r2SCAN+rVV10 gives orthorhombic BaKPS4 [Pnma] a root-mean-square displacement of K along one axis at 0 K of 0.076 angstrom, a root-mean-square displacement of Ba along one axis at 0 K of 0.042 angstrom, a root-mean-square displacement of P along one axis at 0 K of 0.050 angstrom and a root-mean-square displacement of S along one axis at 0 K of 0.062 angstrom.

HSE06 + SOC predicts that electrons in CaMgNiH4 [P213] has an absolute Seebeck coefficient S(T = 900 K) at doping level N = 1e+18 cm⁻³ of -818 μV K⁻¹, an absolute Seebeck coefficient S(T = 900 K) at doping level N = 1e+19 cm⁻³ of -620 μV K⁻¹, an absolute Seebeck coefficient S(T = 900 K) at doping level N = 1e+20 cm⁻³ of -422 μV K⁻¹ and an absolute Seebeck coefficient S(T = 900 K) at doping level N = 1e+21 cm⁻³ of -226 μV K⁻¹.

r2SCAN predicts that orthorhombic CuPdY [Cmcm] has an electric field gradient Vzz at Cu of 5.35 ×10²¹ V/m², an asymmetry parameter η of the Cu EFG tensor of 0.24, a magnitude of e²qQ/h at the Cu site of 28.4 MHz and a Cu NQR frequency ν_NQR (highest line) of 14.4 MHz.

r2SCAN gives orthorhombic Dy2SiO4Se [Pbcm] a number of electrons in occupied 4p states per Se atom of 4.8 and a centroid of the occupied Se 4p PDOS (E_VBM = 0) of -1.80 eV.